Q: What does DFT-r2SCAN give for Be2Ti3O8 (Cmce)?
A: The mean atomic volume is 9.4 Å3/atom.

Task: estimate the r2SCAN+U result for VO (Pmmn) (at 600 K).
Answer: cubic force at classical thermal amplitudes (% of harmonic) 23, percentage share of four-phonon interactions in the scattering of heat-conducting phonons 12 and 100 × κC/(κP + κC) 1

Q: What does DFT-r2SCAN give for the Mössbauer hyperfine parameters of 193Ir in Y3Ni8Ir (R-3m)?
A: The isomer shift at Ir nuclei with respect to a metallic Ir absorber is 1.62 mm/s.

Task: estimate the DFT-r2SCAN result for a substitutionally disordered alloy of MgxZn1−xV2O6 (x = 0.857) (C2/m).
Answer: formation energy -2.62 eV atom⁻¹

Q: What does evGW0@r2SCAN give for Li7TaO6 (R3) (+0.5% biaxial strain in the (10-10) plane)?
A: The calculated band-gap energy is 7.36 eV.

Q: What does r2SCAN+U give for AgCuRhTiO4 (Pm) (remark: the magnetic order is undecided)?
A: The magnetic moment is 0.01 μB/atom.

Task: estimate the GAM result for the (010) surface of Au3In2Bi (Cmcm) (3.8 Å film).
Answer: near-Fermi-level density of states (DOS, window half-width ≈ 0.2 eV) 0.492 states/eV per atom

Q: What does DFT-r2SCAN give for CaLa2S4 (I-42d)?
A: The formation energy is -2.49 eV atom⁻¹.